Within r²SCAN+rVV10, MnSnS3 (Pnma) is found to have a mean onsite force constant of the manganese atoms of 175 N/m, a mean onsite force constant of the tin atoms of 82 N/m and a mean onsite force constant of the sulfur atoms of 108 N/m. Within r²SCAN, RbKSeO3 (P-3m1) is found to have an energy above the convex hull of 0.0 meV/atom, a crystal binding energy relative to isolated atoms of 3.72 eV per atom and a mass per unit volume of 3.51 g/cm³. Within GGA-PBEsol, In2GaAl2P5 (I-4m2) (shear strain of +2.25% between the [110] and [001] directions) is found to have a minimum optical phonon frequency ω_min at the Γ point (imaginary modes negative) of 58.17 cm^-1, an average high-frequency dielectric constant of 9.834 and a directionally averaged long-wavelength refractive index of 3.136. Ce(NH3)3Cl3 (P-1) was studied in r²SCAN+rVV10, where its energy above the convex hull equals 8 meV/atom, its crystal binding energy relative to isolated atoms equals 3.73 eV per atom and its mass per unit volume equals 2.34 g/cm³.